Simulation summary

With PBEsol+DMFT at 600 K, paramagnetic, we obtain for HTT La2NiO4 (double counting: following, kelvin: 600) a paramagnetic DMFT band gap of 0.9 eV, a largest persistent on-site moment along one axis in the paramagnetic DMFT solution of 1.8 μB and a largest DMFT instantaneous on-site magnetic moment (z component) of 1.88 μB. When La2NiO4 (K2NiF4 type, I4/mmm) is measured, the band gap is 4.0 eV.
With PBEsol+DMFT at 600 K with a fixed double counting, paramagnetic, we obtain for Ni12Sr (space group I4/mmm) (double counting: fixed, kelvin: 600) a paramagnetic DMFT band gap of 0.0 eV, a correlation-induced mass enhancement calculated with DMFT of 2.5, a DMFT-calculated electronic heat capacity coefficient per f.u. of 213.1 mJ/(mol K²), a largest persistent on-site moment along one axis in the paramagnetic DMFT solution of 0.4 μB and a largest DMFT instantaneous on-site magnetic moment (z component) of 1.03 μB.
With PBEsol+DMFT at 600 K, paramagnetic, we obtain for orthorhombic FeLaO3 (space group Pnma) (double counting: following, kelvin: 600) a paramagnetic DMFT band gap of 2.9 eV, a largest persistent on-site moment along one axis in the paramagnetic DMFT solution of 4.6 μB and a largest DMFT instantaneous on-site magnetic moment (z component) of 4.67 μB.
With PBEsol+DMFT at 600 K with a fixed double counting, paramagnetic, we obtain for FeMn2Se4 (space group I-42m) (double counting: fixed, kelvin: 600) a paramagnetic DMFT band gap of 0.0 eV, a largest persistent on-site moment along one axis in the paramagnetic DMFT solution of 4.0 μB and a largest DMFT instantaneous on-site magnetic moment (z component) of 4.16 μB.
With PBEsol+DMFT at 600 K with a fixed double counting, paramagnetic, we obtain for Al8Fe4Y (space group I4/mmm) (double counting: fixed, kelvin: 600) a paramagnetic DMFT band gap of 0.0 eV, a correlation-induced mass enhancement calculated with DMFT of 2.7, a DMFT-calculated electronic heat capacity coefficient per f.u. of 138.3 mJ/(mol K²), a largest persistent on-site moment along one axis in the paramagnetic DMFT solution of 1.0 μB and a largest DMFT instantaneous on-site magnetic moment (z component) of 1.95 μB.
Calculations on L12 Co3Ta (space group Pm-3m) (double counting: fixed, kelvin: 600) with PBEsol+DMFT at 600 K with a fixed double counting, paramagnetic yield a paramagnetic DMFT band gap of 0.0 eV, a correlation-induced mass enhancement calculated with DMFT of 1.5, a DMFT-calculated electronic heat capacity coefficient per f.u. of 11.7 mJ/(mol K²), a largest persistent on-site moment along one axis in the paramagnetic DMFT solution of 0.2 μB and a largest DMFT instantaneous on-site magnetic moment (z component) of 1.44 μB.
Calculations on B2HfMnO6 (space group R-3) (double counting: following, kelvin: 600) with PBEsol+DMFT at 600 K with no U on the anions, paramagnetic yield a paramagnetic DMFT band gap of 4.0 eV, a largest persistent on-site moment along one axis in the paramagnetic DMFT solution of 4.8 μB and a largest DMFT instantaneous on-site magnetic moment (z component) of 4.85 μB.
Calculations on L21 AlFe2Ti (double counting: fixed, kelvin: 600) with PBEsol+DMFT at 600 K with a fixed double counting, paramagnetic yield a paramagnetic DMFT band gap of 0.0 eV, a correlation-induced mass enhancement calculated with DMFT of 1.5, a DMFT-calculated electronic heat capacity coefficient per f.u. of 20.5 mJ/(mol K²), a largest persistent on-site moment along one axis in the paramagnetic DMFT solution of 0.4 μB and a largest DMFT instantaneous on-site magnetic moment (z component) of 1.73 μB.
Calculations on Mn5B2P (space group I4/mcm) (double counting: fixed, kelvin: 600) with PBEsol+DMFT at 600 K with a fixed double counting, paramagnetic yield a paramagnetic DMFT band gap of 0.0 eV, a largest persistent on-site moment along one axis in the paramagnetic DMFT solution of 1.5 μB and a largest DMFT instantaneous on-site magnetic moment (z component) of 2.36 μB.
Calculations on AsMnTi (space group P4/nmm) (double counting: fixed, kelvin: 600) with PBEsol+DMFT at 600 K with a fixed double counting, paramagnetic yield a paramagnetic DMFT band gap of 0.0 eV, a largest persistent on-site moment along one axis in the paramagnetic DMFT solution of 2.0 μB and a largest DMFT instantaneous on-site magnetic moment (z component) of 2.65 μB.
With PBEsol+DMFT at 600 K with a fixed double counting, paramagnetic, we obtain for antiperovskite Mn3InN (space group Pm-3m) (double counting: fixed, kelvin: 600) a paramagnetic DMFT band gap of 0.0 eV, a largest persistent on-site moment along one axis in the paramagnetic DMFT solution of 3.2 μB and a largest DMFT instantaneous on-site magnetic moment (z component) of 3.43 μB.
With PBEsol+DMFT at 600 K with a fixed double counting, paramagnetic, we obtain for MnNi4Th (space group Cmmm) (double counting: fixed, kelvin: 600) a paramagnetic DMFT band gap of 0.0 eV, a largest persistent on-site moment along one axis in the paramagnetic DMFT solution of 3.3 μB and a largest DMFT instantaneous on-site magnetic moment (z component) of 3.53 μB.